Computed values

monoclinic intermetallic Ni5AgCu4Bi2 in Cm was studied in r2SCAN, where its avg. NN distance at the Bi site (14 neighbors) equals 2.817 Å.